Bi1 Sb1 Te3 (space group P2/m, no. 10), Bi_Sb, in the growth regime where the defect forms most readily by r2SCAN+rVV10 with HSE06 band edges → defect formation energy at the valence band maximum (q = +2) 0.97 eV, defect formation energy at the valence band maximum (q = 0) -0.02 eV
akimotoite (magnesium metasilicate) (space group R-3, no. 148), Cl_O, in the growth regime where the defect forms most readily by r2SCAN with HSE06 band edges (remark: further charges may be stable) → formation energy (E_F = E_g/2) 3.51 eV
Ga3 Ge2 Ir1 Mg3 (space group P-62m, no. 189) by r²SCAN → bare Drude plasma energy 5.43 eV, minimum unscreened ħω_p over polarizations 5.08 eV, ħω of the lowest plasmon 15.89 eV, fraction of incident sunlight absorbed by an opaque specimen 43 %, luminous transmittance of a 10 nm thick film 18 %, hyperbolic bandwidth 0.00 eV
Fe2 Sn2 Sr1 (space group Pmmn, no. 59) by r²SCAN → mean Bader charge on strontium atoms 1.38 e, mean Bader charge on iron atoms 0.04 e, mean Bader charge on tin atoms -0.73 e
Cr8 In1 O48 Te8 Y7(0001) surface (space group P-1, no. 2) by r2SCAN+U → surface IP 6.18 eV
Fe2 Hf1 Pd3 Sn4 Ti3 (space group P4_2mc, no. 105) by r²SCAN → crystal density 8.45 g/cm^3, energy above the lowest-energy combination of other phases 21 meV/atom, energy of cohesion 4.74 eV/atom, Fermi-level density of states 0.20 per eV per atom
Mo1 Sb4 Ti1 (space group Cm, no. 8) by r²SCAN → stiffness matrix element C44 91.1 GPa, stiffness matrix element C55 65.3 GPa, stiffness matrix element C66 62.0 GPa, stiffness matrix element C15 6.7 GPa, stiffness matrix element C25 13.7 GPa, stiffness matrix element C35 -13.0 GPa
Al1 In1 Mg1 O4 (space group P4_122, no. 91) by r²SCAN → largest longitudinal component of the piezoelectric stress tensor in any direction 0.00 C/m2, largest longitudinal piezoelectric charge coefficient 0.0 pC/N, largest piezoelectric shear constant d 0.1 pC/N, absolute hydrostatic piezoelectric constant d_h 0.0 pC/N, longitudinal piezoelectric g constant maximised over direction 0.0 mV m/N, max. thickness-mode k² 0.0 %
Au2 Ba3 Rh1 (space group Pnma, no. 62) by r²SCAN → density of states at the Fermi level 0.55 per eV per atom
CaLa2ZrO6 (space group R-3) by SG4 → average volume per atom 14.7 Å3/atom
Ag1 Cu1 In2 (space group Pm, no. 6) by PET-MAD-S 1.6 (machine-learned potential) → lowest zone-centre optic mode frequency (negative when imaginary) 59.95 cm-1
2H-YCuO2 (space group P6_3/mmc, no. 194), Mg_Cu by r2SCAN with HSE06 band edges → unpaired electron number in the q = +1 state 0.00, unpaired electron number in the q = 0 state 1, unpaired electron number in the q = -1 state 0.00, unpaired electron number in the q = -3 state 0.00
Ag2 Co3 Cu1 Ni6 Sn4 (space group Cm, no. 8) by PBEsol → magnetic moment 0.18 Bohr magnetons per atom
As1 Pt1 Sb1 (space group P2_13, no. 198), temperature: 900, bands: hse06, carriers: holes, doping: 19 by strained cells' levels (r2SCAN, without spin-orbit coupling) → DP constant for holes 2.0 eV
Cl6 Cs2 Ir1 Rb1 (space group Fm-3m, no. 225), Ir-193 Mossbauer data by r2SCAN+rVV10 → δ_IS (Ir, rel. to Ir metal) -1.99 mm/s, Ir quadrupole splitting 0.00 mm/s
Ru5 Ta4 V1 (space group P4/mmm, no. 123) by r²SCAN (remark: metallic, and in good metals electrons carry most of the heat) → Pugh ratio (K/G) 3.32, longitudinal sound velocity v_L 5.13 km s⁻¹, shear-wave speed c_s 2.38 km s⁻¹, mean sound speed 2.68 km s⁻¹, characteristic Debye temperature Θ 322 K, theoretical minimum κ_L 0.89 W m-1 K-1